Computed values

Formula & Space group & Method & VB1–VB2 splitting [eV] \\
\hline
C$_{13}$H$_{11}$N$_{3}$O & P-1, No. 2 & r2SCAN+rVV10 & 0.02 \\
SrGa2S4 & I422 & DFT-r2SCAN & 0.00 \\
PrSmO$_{2}$Cl$_{2}$ & P4mm, No. 99 & DFT-r2SCAN & 0.00 \\
TlIn$_{3}$F$_{10}$ & Pmma, No. 51 & DFT-r2SCAN & 0.00 \\
K$_{2}$PtI$_{2}$Br$_{4}$ & I4/mmm, No. 139 & r2SCAN+rVV10 & 0.00 \\
Sr$_{8}$P$_{5}$F & I-4, No. 82 & r2SCAN+rVV10 & 0.00 \\
LaSc(PO4)2 & P-3m1 & DFT-r2SCAN & 0.12 \\
C32H26O6 & P-1 & r2SCAN+rVV10 & 0.12 \\
Li2ThS3 & C2/m & DFT-r2SCAN & 0.03 \\
C$_{5}$H$_{2}$Cl$_{2}$N$_{4}$ & P2$_{1}$2$_{1}$2$_{1}$, No. 19 & r2SCAN+rVV10 & 0.00 \\
C$_{17}$H$_{14}$FNO$_{3}$ & P2$_{1}$, No. 4 & r2SCAN+rVV10 & 0.00 \\
Ba$_{2}$CeZnS$_{5}$ & Cmc2$_{1}$, No. 36 & r2SCAN+rVV10 & 0.07 \\
Rb2KAgCl4 & Cmcm & r2SCAN+rVV10 & 0.00 \\
LaSF & Pnma & DFT-r2SCAN & 0.00 \\
C16H8S3 & Pmn21 & r2SCAN+rVV10 & 0.00 \\
Al$_{2}$TeSe$_{4}$ & I4/m, No. 87 & r2SCAN+rVV10 & 0.96 \\